DFT results

Crystal & Symmetry & Functional & Result \\
\hline
NbW$_{3}$ & P2/m, #10 & revTPSS & unit cell volume 64.71 Å³; number of formula units Z 1 \\
Al$_{3}$MgAs$_{3}$Te & P3m1, #156 & r²SCAN+rVV10 & unit cell volume (8 atoms) 198.9 Å³ \\
PdCs$_{2}$Br$_{4}$ & I4/mmm, #139 & SCAN & unit cell volume (Z = 2) 592.3 Å³ \\
Al$_{2}$BaS$_{4}$ & Cccm, #66 & PBEsol & unit cell volume (Z = 4) 694.5 Å³; volume per atom 24.80 Å³ \\
ordered Ba$_{0.5}$Sr$_{0.5}$Y$_{2}$O$_{4}$ & Pmc2$_{1}$, #26 & r²SCAN & unit cell volume (28 atoms) 423.4 Å³ \\
alpha-SeO$_{2}$ & - & PET-MAD (a learned potential that was trained on r²SCAN), at its own relaxed structure and not DFT's & unit cell volume (24 atoms) 365.0 Å³; volume per atom 15.21 Å³ \\
ordered PbGe$_{0.5}$Si$_{0.5}$ & R3m, #160 & PBEsol & unit cell volume (hexagonal axes, 24 atoms) 730.6 Å³ \\
SiO$_{2}$ & P6$_{2}$22, #180 & Vashishta (force field) & unit cell volume (Z = 3) 119.9 Å³ \\
BaMoPO6 & P312 & r²SCAN & unit cell volume 123.1 Å³; number of atoms in the cell 9 \\
ZnTiMg & P4/nmm, #129 & LDA & unit cell volume (6 atoms) 99.67 Å³ \\
IrMo & P4/mmm, #123 & AM05 & unit cell volume (Z = 1) 28.89 Å³ \\
Si & Ia-3, #206 & Tersoff (force field) & unit cell volume (16 atoms) 293.3 Å³ \\